Computed values

Within r²SCAN+rVV10, RbTlGe2Cl6 in C2/c is found to have a field gradient Vzz (Ge) of -11.1 ×10²¹ V/m², a field gradient's asymmetry (Ge) of 0.36, a quadrupole coupling size (Ge) of 52.6 MHz and a highest NQR line (Ge) of 8.68 MHz. Al2B2P3Sb(11-20) in R3m (3.7 Å thick film) was studied in DFT (r2SCAN), where its surface ionization energy equals 5.1 eV.